Calculated properties

CaPbCl4 [C2/m] by HSE06+BSE → binding energy E_bind of the lowest momentum-direct exciton 0.598 eV, energy of the first bright exciton 4.070 eV, BSE refractive index at 589 nm 2.085
Hg2MoWO8 [C2] by HSE06+BSE → binding energy E_bind of the lowest momentum-direct exciton 0.674 eV, BSE refractive index at 589 nm 2.353
SnSiO4 [I-4] by HSE06+BSE → binding energy E_bind of the lowest momentum-direct exciton 1.519 eV, energy of the first bright exciton 4.160 eV, BSE refractive index at 589 nm 1.698
orthorhombic indium vanadate, strained +2.25% in shear between [010] and [001] by G0W0+BSE → binding energy E_bind of the lowest momentum-direct exciton 1.107 eV, energy of the first bright exciton 4.455 eV, BSE refractive index at 589 nm 2.020
LaFCl2 [P6_3/mmc], biaxial ε_∥ = +0.8%, (0001) plane by HSE06+BSE (remark: doubtful) → binding energy E_bind of the lowest momentum-direct exciton 1.420 eV, energy of the first bright exciton 4.773 eV, BSE refractive index at 589 nm 1.845
Ba2MoWO8 [I-4], 1 + 1 superlattice by HSE06+BSE → binding energy E_bind of the lowest momentum-direct exciton 2.177 eV, energy of the first bright exciton 4.468 eV, BSE refractive index at 589 nm 1.949
LaGeTaO6 [P-31c] by G0W0+BSE (remark: doubtful) → binding energy E_bind of the lowest momentum-direct exciton 0.632 eV, BSE refractive index at 589 nm 2.056
PbCO3 [Pmmn], on the lattice of BaCO3 by HSE06+BSE → binding energy E_bind of the lowest momentum-direct exciton 0.732 eV, energy of the first bright exciton 4.319 eV, BSE refractive index at 589 nm 2.207; vs lab value: unstrained PbCO3 (cerussite, Pnma): refractive index = 2.08 (at 589 nm, single listed value)
YVO4 [I41/amd] by HSE06+BSE → binding energy E_bind of the lowest momentum-direct exciton 1.082 eV, energy of the first bright exciton 3.924 eV, BSE refractive index at 589 nm 2.118; vs lab value: refractive index = 2.1 (tetragonal, single crystal, average index)
K3Mg2F7 [I4/mmm] by HSE06+BSE → binding energy E_bind of the lowest momentum-direct exciton 1.942 eV, energy of the first bright exciton 7.278 eV, BSE refractive index at 589 nm 1.453
BaBi2Al2O7 [R32], biaxial ε_∥ = +1.5%, (0001) plane by HSE06+BSE → binding energy E_bind of the lowest momentum-direct exciton 0.789 eV, energy of the first bright exciton 3.910 eV, BSE refractive index at 589 nm 2.010
Rb2CaCl4 [I4/mmm] by HSE06+BSE → binding energy E_bind of the lowest momentum-direct exciton 1.045 eV, energy of the first bright exciton 5.259 eV, BSE refractive index at 589 nm 1.713
Ca2AlTaO6 [Fm-3m] by HSE06+BSE → binding energy E_bind of the lowest momentum-direct exciton 0.666 eV, BSE refractive index at 589 nm 2.143
Cs2WO3 [P-62c] by evGW+BSE → binding energy E_bind of the lowest momentum-direct exciton 2.560 eV, BSE refractive index at 589 nm 1.723
Sc2Al3BN6 [R3], biaxial ε_∥ = +3%, (0001) plane by HSE06+BSE → binding energy E_bind of the lowest momentum-direct exciton 0.583 eV, energy of the first bright exciton 3.916 eV, BSE refractive index at 589 nm 2.528
Rb2LiAlF6 [P-3m1], biaxial ε_∥ = -1%, (11-20) plane by HSE06+BSE → binding energy E_bind of the lowest momentum-direct exciton 1.665 eV, BSE refractive index at 589 nm 1.459
Li2SrI4 [C2/m] by HSE06+BSE → binding energy E_bind of the lowest momentum-direct exciton 1.015 eV, energy of the first bright exciton 4.176 eV, BSE refractive index at 589 nm 2.039
MgV2O5 [Cmcm], at 12 GPa by HSE06+BSE → binding energy E_bind of the lowest momentum-direct exciton 2.435 eV
β-cristobalite silica [I-42d] by HSE06+BSE → binding energy E_bind of the lowest momentum-direct exciton 1.335 eV, BSE refractive index at 589 nm 1.521; vs lab value: SiO2 (phase not stated): refractive index = 1.55 (mean index); SiO2 (α-quartz, P3121): exciton binding energy = 0.6 eV (single crystal, approximate, absorption edge minus first exciton peak)
KNa2TlBr3Cl [Pm] by HSE06+BSE → binding energy E_bind of the lowest momentum-direct exciton 0.767 eV, energy of the first bright exciton 3.827 eV, BSE refractive index at 589 nm 2.074
MnTcF6 [Fm-3m], magnetic moments reversed on every other (001) plane by HSE06+BSE → binding energy E_bind of the lowest momentum-direct exciton 2.051 eV
GaPOS3 [P1], [001] axis strained uniaxially by +1.2% by G0W0+BSE → binding energy E_bind of the lowest momentum-direct exciton 0.621 eV, energy of the first bright exciton 4.805 eV, BSE refractive index at 589 nm 2.213
Na2AgPS4 [I-4], with the lattice vectors of Na2AgAsS4 by HSE06+BSE → binding energy E_bind of the lowest momentum-direct exciton 0.436 eV
GeTiO3 [P4mm], with the lattice vectors of GeZrO3 by HSE06+BSE → binding energy E_bind of the lowest momentum-direct exciton 0.734 eV, optical reflectance for 589 nm light 18.38 %, refractive index at a wavelength of 589 nm 2.501